{"compound": "monoclinic Mg2Cd2HgSeTe4", "space_group": "Cm, monoclinic", "method": "MS1", "unit cell volume [Å³]": 667.3, "number of formula units Z": 2}